DFT results

crystal & symmetry & system & observed & theory & remark & result \\
\hline
2H-WTe2 & P63/mmc & +0.8% uniaxial strain along [0001] & - & LDA & without LO-TO splitting & top optical phonon 248 cm⁻¹ \\
Cl$_6$Mg$_2$V & C2/m & - & - & HSE06 & - & computed band gap 4.62 eV \\
Mo$_2$Rh$_3$V & Cmmm & - & - & r2SCAN & - & energy of formation -0.25 eV per atom \\
AuCaLaTe$_3$ & Cmcm & - & - & r²SCAN+rVV10 & - & electron density of states mass 0.90 m_e; effective density of conduction states at 300 K 2.1e+19 per cm³; distance to the next conduction band 0.01 eV; hole mass 0.74 m_e; hole density of states mass 0.98 m_e; effective density of valence states at 300 K 2.4e+19 per cm³ \\
Li3Pt2 & R-3m & - & - & rev-vdW-DF2 & - & net moment 0.00 μB per atom \\
Zn4P6N12S & I-43m & C on N's site & - & r²SCAN with HSE06 band edges & - & emission width at 300 K (electron capture at charge 0) 0.66 eV \\
tetragonal tin monophosphide & - & - & - & PBEsol with spin–orbit coupling & - & superconducting gap 0.017 meV; London penetration depth 31 nm; coherence length 12000 nm; Sommerfeld coefficient with phonon enhancement 1.6 mJ/(K² mol of formula units); states of both spins at Fermi level 0.26 per eV per atom; plasma energy 7.5 eV \\
MnTiV & Amm2 & - & - & r2SCAN & - & volume 14.2 Å³ per atom \\
Cu$_2$GeNi & Pmmn & (001) slab, no spin & - & r2SCAN & - & surface energy 1.32 J/m² \\
NaCl-type tin antimonide & - & - & - & r²SCAN+rVV10 & - & absorption of a small sphere in water (400 to 700 nm) 5.5 μm²/μm³; absorption of a small sphere in water (700 to 1350 nm) 1.7 μm²/μm³ \\
InMgPt & F-43m & - & - & r2SCAN & - & lattice constant a 6.320 Å; density 8.795 g/cm³; mean distance to the nearest neighbour 2.736 Å; mean distance from In to its 4 nearest neighbours 2.736 Å \\
BaMg$_5$Sn$_2$ & Immm & - & - & r2SCAN & - & nearest neighbours (Mg–Sn) 2.87 Å; nearest neighbours (Ba–Sn) 3.59 Å \\
Cd$_3$SSe$_2$ & Cc & (010) slab, Cd$_2$Se$_2$-terminated, with Cd$_2$SeS beneath, from the bulk band edges & - & HSE06 & - & surface ionization energy 6.39 eV \\
TlC$_3$H$_2$Se & P-1 & - & - & r²SCAN shifted to the HSE06 gap with spin–orbit coupling & - & computed onset above band gap 0.18 eV; onset of direct absorption at 10 per μm 2.39 eV; direct absorption at 589 nm 2.7 per μm; efficiency of an ideal solar cell 0.5 μm thick by direct absorption 21.4 % \\
Sc2Se3 & Immm & - & - & r2SCAN & - & rms displacement along one axis at 298 K (Sc) 0.092 Å; rms displacement along one axis at 298 K (Se) 0.096 Å \\
MgPd$_4$Sr$_2$Zn$_3$ & P-4m2 & - & - & r2SCAN & - & absorption of a small sphere in water (400 to 700 nm) 28 μm²/μm³; absorption of a small sphere in water (700 to 1350 nm) 4.7 μm²/μm³ \\
Sb$_4$Sn$_3$Sr & Pnma & one antimony and one tin atom with their lattice sites swapped, charge: 0 & - & r²SCAN+rVV10 & - & energy to exchange two nearby atoms 0.03 eV \\
Cl$_6$PdRe & C2/m & - & - & r²SCAN+rVV10 & - & energy above hull 43 meV/atom; cohesive energy 3.32 eV/atom; density 4.42 g/cm³; formation energy with spin-orbit coupling -0.777 eV/atom \\
YZn(100) deposited on CaGeN$_2$(100), fit 2 & - & - & - & r²SCAN+rVV10 & - & shortest distance across 2.06 Å; interface dipole -0.0378 eV \\
HfWO4 & Cmmm & - & - & r²SCAN+U and HSE06 & - & static permittivity 21.8 \\
CsF$_2$Li & C2/c & conduction electrons & - & r²SCAN with spin–orbit coupling & - & Seebeck coefficient at 600 K (doping 1e+18 per cm³) -496 μV/K; Seebeck coefficient at 600 K (doping 1e+19 per cm³) -300 μV/K; Seebeck coefficient at 600 K (doping 1e+20 per cm³) -126 μV/K \\
Ca$_2$Mn$_2$O$_2$SSe & Cm & - & - & r2SCAN & - & field gradient Vzz (Se) -4.75 ×10²¹ V/m²; field gradient's asymmetry (Se) 0.77; field gradient Vzz (S) -1.90 ×10²¹ V/m²; field gradient's asymmetry (S) 0.30; quadrupole coupling size (S) 3.19 MHz; highest NQR line (S) 1.62 MHz \\
Al2O3 & Cc & (010) surface & Al2O3 (phase not stated): surface electron affinity = 1.35 eV & band alignment in G0W0 (on r²SCAN's bands) & - & surface ionisation energy by G0W0 at the most stable face 11.04 eV; surface electron affinity by G0W0 at the most stable face 3.63 eV \\
Ba$_3$BiO & Pm-3m & - & - & r²SCAN+rVV10 & - & states at Fermi level with spin-orbit coupling 0.54 per eV per atom \\